Calculated properties

DFT (LDA) gives TaRh2Ni (P4/mmm, #123) a unit cell volume (Z = 1) of 53.03 Å³ and a volume per atom of 13.26 Å³.

PET-OMAD-S (machine-learned potential) predicts that LaZn (Pm-3m, #221) has a cell volume V of 49.72 Å³ and a number of atoms in the cell of 2.

r²SCAN+rVV10 gives GdBi2O4(IO3) (Cm) a cell volume V (22 atoms) of 343.6 Å³.

DFT-PBEsol predicts that In (indium metal) (I4_1/amd, #141) (remark: doubtful) has a conventional cell volume of 104.7 Å³ and a number of atoms in the cell of 4.

DFT-r2SCAN predicts that Sr2Gd2O5 (Cmcm, #63) has a cell volume V (36 atoms) of 574.2 Å³.

DFT-PBEsol predicts that Ge4SeS3 (Pm, #6) has a unit cell volume of 159.3 Å³, a number of formula units Z of 1 and a volume per atom of 19.92 Å³.

DFT-r2SCAN predicts that CN (Pnnm, #58) has a volume of the conventional unit cell (8 atoms) of 49.20 Å³ and a volume per atom of 6.150 Å³.

DFT-PBEsol predicts that FePt2Ni2 (C2/m, #12) has a volume of the conventional unit cell (Z = 2) of 127.7 Å³ and a volume per atom of 12.77 Å³.

DFT-PBEsol predicts that ScHfZn2 (P4/mmm, #123) has a volume of the conventional unit cell of 70.31 Å³ and a number of formula units Z of 1.

PBE+D3(BJ) gives Ca2NF (calcium nitride fluoride) (P-3m1, #164) a unit cell volume of 62.88 Å³ and a number of atoms in the cell of 4.

DFT-r2SCAN gives Ti3Mo2Au3C4 (P-3m1, #164) a volume of the conventional unit cell (12 atoms) of 151.2 Å³.

r²SCAN+rVV10 gives RbAgCl2 (Cmcm, #63) a conventional cell volume of 456.8 Å³ and a number of atoms in the cell of 16.

DFT-PBEsol predicts that In8GeSiO16 (P-1, #2) has a conventional cell volume of 340.9 Å³ and a number of formula units Z of 1.

r²SCANh gives layered perovskite SRO214 (I4/mmm, #139) a unit-cell volume of 190.8 Å³ and a number of atoms in the cell of 14.

DFT-r2SCAN gives Y3ScO (Pm-3m, #221) a conventional cell volume (Z = 1) of 117.4 Å³.

DFT-r2SCAN gives LaRhGe3 (I4mm, #107) a cell volume V (10 atoms) of 198.5 Å³.